DFT results

formula, symmetry, theory, longitudinal elastic wave velocity of the polycrystalline aggregate [km s⁻¹], polycrystalline shear wave velocity vs [km s⁻¹], Debye characteristic temperature from elastic data [K]
Hg₂Se₃Zn, Imm2, "r2SCAN+rVV10, from the elastic constants", 3.30, 1.51, 168